DFT results

ordered Cd₀.₁₂₅Zn₀.₈₇₅O in P3m1, No. 156, temperature: 300, mass of: Cd, mass: 24.3; Boltzmann equation in r²SCAN, with Cd's mass set to 24.3; relative weight of four-phonon processes in the scattering of heat-conducting phonons at room temperature after changing the mass of one atomic species (r2SCAN Boltzmann transport) 11.5 %; κ-weighted median phonon MFP at room temperature with mass substitution on one element (Boltzmann transport, r2SCAN meta-GGA) 87.8 nm; a-axis lattice thermal conductivity κ_lat at room temperature with mass substitution on one element (r2SCAN, phonon BTE) 19.55 W/m·K; κL along b at room temperature (r2SCAN, phonon BTE, modified mass for one element) 19.55 W/m·K; c-axis lattice thermal conductivity at room temperature from the Boltzmann transport equation in r2SCAN with the atomic mass of one element altered 22.36 W/m·K